{"formula": "TiTaC2", "sg": "P4/mmm, #123", "xc": "r2SCAN", "unit cell volume (Z = 1) [Å³]": 42.60}
{"formula": "CsRbCaH4", "sg": "I4mm, #107", "xc": "PBEsol", "volume of the unit cell [Å³]": 300.7, "number of formula units Z": 2}
{"formula": "orthorhombic silicon diphosphide", "sg": "Pnma, #62", "xc": "MACE-MPA-0+D3(BJ) (machine-learned potential)", "unit cell volume (Z = 8) [Å³]": 461.5}
{"formula": "Ge2C", "sg": "I-4m2, #119", "xc": "PBEsol", "unit cell volume [Å³]": 179.9, "number of formula units Z": 4}
{"formula": "Al48TiGe11O96", "sg": "C2/m, #12", "xc": "r2SCAN", "conventional cell volume (Z = 2) [Å³]": 3092}
{"formula": "HfZrTaO6", "sg": "Cmcm", "xc": "r2SCAN", "unit-cell volume (Z = 4) [Å³]": 382.9}
{"formula": "In2Sb4Te9", "sg": "Cm, #8", "xc": "rev-vdW-DF2", "unit cell volume [Å³]": 969.9, "number of formula units Z": 2}
{"formula": "NaLiCo2N2", "sg": "P-4m2", "xc": "r2SCAN", "unit cell volume [Å³]": 77.22, "number of atoms in the cell": 6}
{"formula": "In3AlAs4", "sg": "P3m1, #156", "xc": "SevenNet-l3i5+D3(BJ) (machine-learned potential)", "unit cell volume [Å³]": 216.6, "number of formula units Z": 1}
{"formula": "VGaO2", "sg": "R-3m, #166", "xc": "MACE-MPA-0 (machine-learned potential)", "remark": "doubtful: it relaxed to a cell whose proportions differ from the given one's by over 8%", "unit cell volume (hexagonal axes) [Å³]": 151.7, "number of atoms in the cell": 12}
{"formula": "Ca2MgIn3Zn6", "sg": "I4mm, #107", "xc": "PET-OMAD-S (machine-learned potential)", "unit cell volume (Z = 2) [Å³]": 488.7}
{"formula": "Cd2MgSe2Te", "sg": "P3m1, #156", "xc": "LDA", "unit-cell volume (Z = 1) [Å³]": 171.2}
{"formula": "TlOBr", "sg": "Pmmn, #59", "xc": "r2SCAN+D3(BJ)", "unit-cell volume [Å³]": 138.4, "number of atoms in the cell": 6}
{"formula": "Cu2HgSiS4", "sg": "I-42m, #121", "xc": "PBEsol", "unit-cell volume [Å³]": 301.0, "number of atoms in the cell": 16, "volume per atom [Å³]": 18.82}
{"formula": "Ag2CdSnTe3Se", "sg": "Cm, #8", "xc": "HSE06", "cell volume V [Å³]": 520.3, "number of atoms in the cell": 16, "volume per atom [Å³]": 32.52}
{"formula": "ordered HgS0.5Se0.5", "sg": "P3m1, #156", "xc": "PBEsol", "conventional cell volume (4 atoms) [Å³]": 108.6}